{"formula": "YGe2", "sg": "C2/m, no. 12", "xc": "PET-OMAD-S (machine-learned potential)", "unit cell volume [Å³]": 253.9, "number of atoms in the cell": 12, "volume per atom [Å³]": 21.16}
{"formula": "AlBiSe3", "sg": "C2/m", "xc": "MACE-MPA-0+D3(BJ) (machine-learned potential)", "unit cell volume [Å³]": 551.0, "number of atoms in the cell": 20}
{"formula": "BaMg2Ge2", "sg": "I4/mmm, no. 139", "xc": "DFT (r2SCAN)", "unit cell volume [Å³]": 247.4, "number of atoms in the cell": 10}
{"formula": "LiH2OCl", "sg": "Cmcm, no. 63", "xc": "DFT (PBE)", "unit cell volume [Å³]": 460.6, "number of formula units Z": 8}
{"formula": "anti-K2NiF4-type Ca4Sb2O", "xc": "r²SCAN+rVV10", "unit cell volume [Å³]": 353.1, "number of atoms in the cell": 14}
{"formula": "CsNa2BiSe4", "sg": "I-42m, no. 121", "xc": "DFT (LDA)", "unit cell volume (Z = 2) [Å³]": 507.5}
{"formula": "LaAgSb", "sg": "P-6m2, no. 187", "xc": "rev-vdW-DF2", "unit cell volume [Å³]": 80.23, "number of formula units Z": 1}
{"formula": "Hf2TiO6", "sg": "P42/mnm", "xc": "r²SCAN+U", "unit cell volume [Å³]": 212.9, "number of formula units Z": 2}
{"formula": "TiV4WB2", "sg": "Amm2", "xc": "DFT (r2SCAN)", "unit cell volume (Z = 2) [Å³]": 191.2}
{"formula": "YMnSi", "sg": "P4/nmm", "xc": "SCAN", "unit cell volume (6 atoms) [Å³]": 114.6, "volume per atom [Å³]": 19.10}
{"formula": "V3B2", "sg": "P4/mbm, no. 127", "xc": "PET-OMat-S (machine-learned potential)", "unit cell volume (Z = 2) [Å³]": 98.96}
{"formula": "ZrSi", "sg": "Cmmm, no. 65", "xc": "PET-MAD-S 1.6 (machine-learned potential)", "unit cell volume [Å³]": 73.71, "number of atoms in the cell": 4}
{"formula": "GeSc2Se2Te2", "sg": "Imm2, no. 44", "xc": "PET-OMAD-S+D3(BJ) (machine-learned potential)", "unit cell volume [Å³]": 340.6, "number of atoms in the cell": 14, "volume per atom [Å³]": 24.33}
{"formula": "Al4Nb3C6", "sg": "R-3m, no. 166", "xc": "DFT (r2SCAN)", "unit cell volume (hexagonal axes, Z = 3) [Å³]": 439.0}
{"formula": "Na2ZnSiO4", "sg": "Pc, no. 7", "xc": "DFT (r2SCAN)", "unit cell volume (16 atoms) [Å³]": 199.4}
{"formula": "V2Se3Te", "sg": "R3m", "xc": "r²SCAN+rVV10", "unit cell volume (hexagonal axes) [Å³]": 390.7, "number of atoms in the cell": 18}
{"formula": "Ba3Mg3In2Ga", "sg": "P-62m, no. 189", "xc": "DFT (LDA)", "unit cell volume [Å³]": 269.7, "number of formula units Z": 1}
{"formula": "Pb3ZrHf2O9", "sg": "Pmm2, no. 25", "xc": "SevenNet-l3i5 (machine-learned potential)", "unit cell volume [Å³]": 221.2, "number of formula units Z": 1}
{"formula": "L12 LaPd3", "sg": "Pm-3m", "xc": "rev-vdW-DF2", "unit cell volume [Å³]": 73.83, "number of atoms in the cell": 4}
{"formula": "ordered Cs2Mg0.75Cd2.25TeS3", "sg": "Pc, no. 7", "xc": "r²SCAN+rVV10", "unit cell volume [Å³]": 2231, "number of atoms in the cell": 72}
{"formula": "LuGa3", "sg": "I4/mmm, no. 139", "xc": "DFT (r2SCAN)", "unit cell volume (Z = 2) [Å³]": 148.2}
{"formula": "Nb3In6Si", "sg": "Cm, no. 8", "xc": "DFT (r2SCAN)", "unit cell volume (Z = 12) [Å³]": 2704}
{"formula": "GeS2", "sg": "P42/nmc, no. 137", "xc": "r²SCAN+D3(BJ)", "unit cell volume [Å³]": 132.6, "number of atoms in the cell": 6}
{"formula": "spinel CdFe2O4", "sg": "Fd-3m, no. 227", "xc": "r²SCAN+U", "unit cell volume (Z = 8) [Å³]": 665.8, "volume per atom [Å³]": 11.89}